compound & space group & method & remark & bulk over shear modulus & longitudinal sound speed [km/s] & transverse sound speed [km/s] & mean sound speed [km/s] & Debye temperature [K] & minimum lattice thermal conductivity [W/(m K)] \\
\hline
orthorhombic BaCa$_{2}$Ga$_{2}$Ge$_{2}$ & Immm & r2SCAN & metallic, and in good metals electrons carry most of the heat & 1.30 & 4.68 & 2.89 & 3.19 & 319 & 0.66 \\
CuBe2GaS4 & I-42m & r2SCAN & - & 1.78 & 6.77 & 3.84 & 4.27 & 500 & 1.2 \\